Computed values

| formula | symmetry | theory | elastic stiffness constant C44 [GPa] | elastic stiffness constant C55 [GPa] | elastic stiffness constant C66 [GPa] |
|---|---|---|---|---|---|
| La3SeS2 | Immm | r2SCAN+rVV10 | 21.0 | 89.3 | 20.7 |